La3RuSn (P-1)
functional: r²SCAN
unit cell volume (Z = 2): 295.7 Å³
volume per atom: 29.57 Å³

Ba2PdO2F2 (I4/mmm, No. 139)
functional: SevenNet-l3i5 (machine-learned potential)
volume of the conventional unit cell: 253.1 Å³
number of formula units Z: 2

Ta5Nb3Co8 (Cm, No. 8)
functional: r²SCAN
conventional cell volume: 451.6 Å³
number of atoms in the cell: 32
volume per atom: 14.11 Å³

RaMg2H6 (P4/mmm, No. 123)
functional: r²SCAN
unit cell volume: 130.6 Å³
number of formula units Z: 1

Sc2ZrS3 (P63/mmc, No. 194)
functional: r²SCAN
unit-cell volume (Z = 2): 212.9 Å³

AgCu2SiS4 (I-42m, No. 121)
functional: r²SCAN
unit cell volume: 298.9 Å³
number of atoms in the cell: 16

Fe3NiAs2 (P4mm, No. 99)
functional: r²SCAN
unit-cell volume: 79.56 Å³
number of atoms in the cell: 6

In3GaP4 (P3m1, No. 156)
functional: r2SCAN+D4+SOC
unit cell volume: 192.9 Å³
number of formula units Z: 1
volume per atom: 24.11 Å³

Nb6AlIr (Pm-3, No. 200)
functional: GGA-PBEsol
volume of the unit cell (8 atoms): 134.4 Å³

NbWAu2 (Pmmm, No. 47)
functional: r²SCAN
cell volume V: 67.08 Å³
number of atoms in the cell: 4

PZT 50/50 (P21/c, No. 14)
functional: GGA-PBEsol
unit cell volume (20 atoms): 259.0 Å³

ferberite (FeWO4) (P2/c)
functional: MS2
unit-cell volume (12 atoms): 120.5 Å³

indium monosulfide (P-6m2, No. 187)
functional: SevenNet-l3i5+D3(BJ) (machine-learned potential)
conventional cell volume: 213.7 Å³
number of atoms in the cell: 8

K4NaAlP2 (Ibam)
functional: r²SCAN
cell volume (32 atoms): 1149 Å³
volume per atom: 35.91 Å³

CaSc2Pt3 (P4/mmm, No. 123)
functional: r²SCAN
volume of the unit cell (6 atoms): 112.8 Å³

SnSiO4 (Cmmm)
functional: MACE-MPA-0 (machine-learned potential)
unit cell volume: 122.6 Å³
number of formula units Z: 2